Compound	Space group	Theory	Remark	Result
BAs	P6$_{3}$/mmc, #194	DFT-LDA	-	unit cell volume (Z = 2) 70.13 Å³
LaAlWO6	P312	r²SCAN	-	unit cell volume 115.4 Å³; number of atoms in the cell 9
SnReS4	P2/m	DFT-LDA	-	unit cell volume 112.4 Å³; number of atoms in the cell 6
MgCd$_{2}$S$_{3}$	P3m1, #156	PW91	-	unit cell volume 149.0 Å³; number of formula units Z 1
Pd$_{2}$Pt$_{2}$SiGe	Imma, #74	r²SCAN	-	unit cell volume 371.6 Å³; number of formula units Z 4
Ba2RuSnO6	P4/mmm	GGA-PBE	-	unit cell volume 138.8 Å³; number of formula units Z 1
Ti$_{2}$CS$_{2}$	I4/mmm, #139	rVV10	-	unit cell volume 179.4 Å³; number of formula units Z 2; volume per atom 17.94 Å³
Co$_{2}$CuPtTi$_{2}$Si$_{6}$	Pm, #6	GGA-PBEsol	doubtful: the cell's symmetry or starting geometry may have kept it from a lower structure	unit cell volume (Z = 1) 175.3 Å³; volume per atom 14.61 Å³